{"formula": "HfMoSi (hafnium molybdenum silicide)", "sg": "Ima2, No. 46", "xc": "PET-OMat-S (machine-learned potential)", "compression modulus [GPa]": 172}
{"formula": "Zr9W4B (zirconium tungsten boride)", "sg": "P63/mmc, No. 194", "xc": "r2SCAN", "compression modulus [GPa]": 143}